Simulation summary

crystal	symmetry	theory	DOS at the Fermi level [per eV per atom]
LaCrGa₅	P4/mmm, no. 123	r2SCAN	0.33
Ta₄V₂C₃As₃	C2/c, no. 15	r2SCAN	0.45